Simulation summary

At the r²SCAN level, orthorhombic SSeTe4Zn6 (space group I222) (biaxially strained by -2.4% in the (010) plane) (remark: without LO-TO splitting) shows a top zone-centre optical mode of 276 cm-1.
At the HSE06 level, AuGeAs2 (space group C2/m) (remark: without LO-TO splitting) shows a top zone-centre optical mode of 262 cm-1.
According to PBEsol, tetragonal FeHfMnSi2 (space group I-4m2) (remark: without LO-TO splitting) has a top zone-centre optical mode of 503 cm-1.
At the r²SCAN level, orthorhombic CrTa3 (space group Immm) (remark: without LO-TO splitting) shows a top zone-centre optical mode of 250 cm-1.
According to PBEsol, hexagonal C2GaNb4Zn (space group P-6m2) (remark: without LO-TO splitting) has a top zone-centre optical mode of 666 cm-1.
At the r²SCAN level, monoclinic IrMoO6 (space group P2_1/c) (remark: has imaginary modes; without LO-TO splitting) shows a top zone-centre optical mode of 964 cm-1.
According to PBEsol, antiperovskite InLa3O (remark: without LO-TO splitting) has a top zone-centre optical mode of 354 cm-1.
According to PBEsol, tetragonal Ru3Zr5 (space group P4/mmm) (remark: without LO-TO splitting) has a top zone-centre optical mode of 247 cm-1.